Calculated properties

Within r2SCAN, Fe2Mn9N8 in C2/m is found to have a theoretical E_gap of 0.0 eV.
H in an interstitial position (H_i) in Ca2NF in Fd-3m (at the allowed chemical potentials that minimize its formation energy) was studied in r2SCAN with HSE06 band edges, where its E_f(q = +1, E_F = E_VBM) equals -1.06 eV and its E_f(q = -1, E_F = E_VBM) equals 1.64 eV.
Li4NI in P4/nmm was studied in HSE06+D3(BJ), where its theoretical E_gap equals 1.0 eV.
Within r2SCAN+SOC, Ni7Ca2 in R-3m is found to have a spin magnetisation of 0.28 T.
Within r2SCAN, Al12CuMg16 in Cm is found to have a d_NN(Cu–Al) of 2.56 Å, a shortest Al–Al distance of 2.65 Å, a d_NN(Mg–Cu) of 2.80 Å, a d_NN(Mg–Al) of 2.83 Å and a shortest Mg–Mg distance of 2.99 Å.
Zn2Ni3La in P6/mmm was studied in r2SCAN, where its R(450 nm) equals 46 %, its R(550 nm) equals 55 %, its R(633 nm) equals 62 % and its R(650 nm) equals 63 %.
In2Ba4Te2S5 in P4/mbm was studied in r2SCAN+rVV10, where its wavenumber shift per unit pressure of the highest-lying mode equals 6.6 cm-1/GPa, its Gruneisen parameter of the highest phonon mode equals 0.72, its minimum phonon Gruneisen parameter with a low-frequency cutoff of 50 cm-1 equals 0.2 and its B_0 equals 38 GPa.
BiOS in I4/mmm was studied in r2SCAN and r2SCAN+rVV10, where its electronic dielectric constant equals 8.90, its ε_0 − ε_∞ equals 46.9, its index of refraction equals 2.98, its birefringence magnitude equals 0.208, its optical reflectivity at photon energies below E_g equals 0.248 and its α_el equals 9.66 Å³ per formula unit.